DFT results

Crystal, Space group, Method, Result
rhombohedral Hf4N8Sc3Ta, R-3m, r²SCAN, absolute value of eQV_zz/h at the tantalum nucleus 97.5 MHz; highest-frequency Ta NQR line 20.9 MHz
trigonal BrCl6Nb3S, P3m1, r²SCAN+rVV10, absolute value of eQV_zz/h at the sulfur nucleus 3.16 MHz; highest-frequency S NQR line 1.58 MHz; bromine electric field gradient (V_zz) -2.90 ×10²¹ V/m²; EFG asymmetry parameter η at the Br site 0.00; absolute value of eQV_zz/h at the bromine nucleus 21.7 MHz; highest-frequency Br NQR line 10.8 MHz
monoclinic NiS4TiV, Cm, r²SCAN, absolute value of eQV_zz/h at the titanium nucleus 11.8 MHz; highest-frequency Ti NQR line 2.50 MHz; vanadium electric field gradient (V_zz) 1.49 ×10²¹ V/m²; EFG asymmetry parameter η at the V site 0.83; absolute value of eQV_zz/h at the vanadium nucleus 1.88 MHz; highest-frequency V NQR line 0.373 MHz
rhombohedral CuPt3Sr2, R-3m, r²SCAN, absolute value of eQV_zz/h at the copper nucleus 27.8 MHz; highest-frequency Cu NQR line 13.9 MHz
tetragonal Al2PdV, P4/mmm, r²SCAN, absolute value of eQV_zz/h at the palladium nucleus 109 MHz; highest-frequency Pd NQR line 32.8 MHz; aluminum electric field gradient (V_zz) -1.13 ×10²¹ V/m²; EFG asymmetry parameter η at the Al site 0.00; absolute value of eQV_zz/h at the aluminum nucleus 3.99 MHz; highest-frequency Al NQR line 1.20 MHz
tetragonal MgPdPt2, P4/mmm, r²SCAN, absolute value of eQV_zz/h at the palladium nucleus 52.6 MHz; highest-frequency Pd NQR line 15.8 MHz
Ni2AuZn4, I4/mmm, r²SCAN, absolute value of eQV_zz/h at the zinc nucleus 19.4 MHz; highest-frequency Zn NQR line 5.80 MHz
MgAu2Zn, P4/mmm, r²SCAN, absolute value of eQV_zz/h at the zinc nucleus 3.34 MHz; highest-frequency Zn NQR line 1.00 MHz
NbNi9Ge2, P4/mmm, r²SCAN, absolute value of eQV_zz/h at the germanium nucleus 3.30 MHz; highest-frequency Ge NQR line 0.551 MHz
monoclinic O9Sr3V2Zr, C2, r²SCAN+U, absolute value of eQV_zz/h at the vanadium nucleus 3.77 MHz; highest-frequency V NQR line 0.724 MHz
Mg6ZnVO8, P4/mmm, r²SCAN+U, absolute value of eQV_zz/h at the vanadium nucleus 0.952 MHz; highest-frequency V NQR line 0.204 MHz
monoclinic C6H4LiNO3, C2/c, r²SCAN+rVV10, absolute value of eQV_zz/h at the nitrogen nucleus 1.70 MHz; highest-frequency N NQR line 1.33 MHz
orthorhombic NiSrZn3, Cmcm, r²SCAN, absolute value of eQV_zz/h at the nickel nucleus 17.2 MHz; highest-frequency Ni NQR line 8.66 MHz
monoclinic F5MgNi, C2/c, r²SCAN+U, absolute value of eQV_zz/h at the nickel nucleus 45.9 MHz; highest-frequency Ni NQR line 23.2 MHz
Ba2BiSbO6, Pn-3, r²SCAN, absolute value of eQV_zz/h at the antimony nucleus 0.242 MHz; highest-frequency Sb NQR line 0.073 MHz; oxygen electric field gradient (V_zz) 9.01 ×10²¹ V/m²; EFG asymmetry parameter η at the O site 0.03; absolute value of eQV_zz/h at the oxygen nucleus 5.58 MHz; highest-frequency O NQR line 1.67 MHz
orthorhombic AlInSr2, Amm2, r²SCAN, absolute value of eQV_zz/h at the aluminum nucleus 7.50 MHz; highest-frequency Al NQR line 2.24 MHz